Computed values

Au$_8$Ag$_3$Sr (R3m, #160) was studied in r2SCAN, where its theoretical band gap equals 0.00 eV.

ZnCd$_7$Te$_8$ (F$\bar{4}$3m, #216) was studied in r2SCAN+rVV10, where its theoretical band gap equals 1.19 eV.